formula	symmetry	method	remark	formation energy [eV per atom]
rubidium silver thorium sulfide (Rb2Ag2ThS4)	C2/m	PET-OMat-S (machine-learned potential)	-	-1.19
cobalt nickel germanide (CoNiGe)	Pmc2_1	r2SCAN	-	-0.10
S7 Sn1 Te1 W3	P3m1	HSE06+D3(BJ)	doubtful: it includes the strain energy of another functional's geometry	-0.59
strontium lanthanum tungsten nitride (Sr3LaWN5)	P2_1/c	r2SCAN	-	-1.21
YScZnNi	F-43m	HSE06	doubtful: it includes the strain energy of another functional's geometry	-0.36
strontium calcium iridium oxide (SrCaIrO6)	P-31c	r2SCAN	-	-1.70
In7Sb2	P-31m	vdW-DF-cx	-	0.04
Ac2 H1 O2 P1	Cmcm	r2SCAN+D4	-	-2.49